First-principles data

compound; symmetry; system; functional; remark; result
MgSnP2; I-42d, tetragonal; -; r2SCAN; signs depend on the cell's orientation; second-harmonic coefficient (d14) 56.7 pm/V
TbIr3B2; P6/mmm; -; r2SCAN; -; "resistivity at 300 K (a) 75 μΩ cm; resistivity at 300 K (c) 27 μΩ cm"
Ca2Zr3O8; C2/m, monoclinic; -; r2SCAN, at 300 K with vibrations; -; volume at 300 K with vibrations by r2SCAN 14.46 Å³ per atom
CdTiTeO6; P312, trigonal; -; r2SCAN; -; volume 12.4 Å³ per atom
Sc4GeBiSe2; P2/m; -; r2SCAN; -; elastic constant (C46) 14.8 GPa
BiAlTeO6; P312; at 600 K; r2SCAN; -; "cubic forces at classical thermal displacements percent of harmonic 18; four phonon percent of heat carrying phonons scattering 11; tunnelling percent of conductivity 12"
Mg6ZrSn; Amm2, orthorhombic; -; r2SCAN; -; "mean Bader basin volume (Mg) 12.7 Å³; mean Bader basin volume (Zr) 47.6 Å³; mean Bader basin volume (Sn) 47.9 Å³"
CaGa2Cl8; C2/m, monoclinic; -; r2SCAN+rVV10; -; formation energy -1.77 eV per atom